Calculated properties

derived from displacements and Berry phases for the dielectric response (r²SCAN) predicts that monoclinic MnO$_8$Pd$_2$Zn$_2$ (C2/m) has a wavenumber of the lowest infrared-active vibration of 144 cm⁻¹.